Simulation summary

BEEF-vdW run on CaH2PbO2Br2 in Cm finished: computed widest band gap in the vicinity of the Fermi level = 3.372 eV, computed HOMO-LUMO gap = 3.372 eV